Task: estimate the r2SCAN+rVV10 with HSE06 band edges result for the HfO2(101) (tetragonal zirconia type)–Ir(111) interface.
Answer: electron barrier height 3.11 eV

Q: What does r2SCAN+U give for tetragonal Ba2CoSbO6 in I4/mmm, tetragonal?
A: The root-mean-square displacement of oxygen along the c axis at 298 K is 0.081 angstrom and the rms thermal displacement of O atoms normal to the c axis at 298 K is 0.083 angstrom.

Task: estimate the r2SCAN+rVV10 result for orthorhombic GaSeF in Pnnm, orthorhombic.
Answer: K/μ 1.57, P-wave velocity VP 3.67 km/s, speed of sound (transverse waves) 2.15 km/s, average acoustic velocity 2.39 km/s, Debye characteristic temperature 266 K and minimum lattice thermal conductivity κ_min 0.62 W m⁻¹ K⁻¹

Q: What does r²SCAN give for tetragonal Li2Sc2PdPtAl2 in P-4m2, tetragonal?
A: The Al 3p electron count per atom (filled states) is 2.8 and the occupied Al 3p band centre relative to EF is -2.17 eV.

Q: What does r2SCAN+rVV10 give for tetragonal InAlSb2 in P-4m2, tetragonal?
A: The C11 is 93.0 GPa, the C12 is 23.0 GPa, the C13 is 39.5 GPa, the C33 is 74.9 GPa, the C44 is 34.6 GPa and the C66 is 18.3 GPa.

Q: What does the Boltzmann equation for a metal (r2SCAN, scaled by Ziman's formula, with PBEsol's spin-orbit correction) give for rhombohedral K2WMo2ReO12 in R-3m, rhombohedral?
A: The phonon-limited resistivity at 77 K from the Ziman formula (r2SCAN, including any spin-orbit correction) is 1.72 micro-ohm cm.

Q: What does rev-vdW-DF2 give for Si2Te3 in R-3m?
A: The magnetic moment is 0.00 μB/atom.

Task: estimate the the study of adsorption in HSE06 (starting from r2SCAN's structures) result for the (01-12) surface plane of corundum-type vanadium sesquioxide in R-3c, rhombohedral.
Answer: H adsorption energy (HSE06) 0.17 eV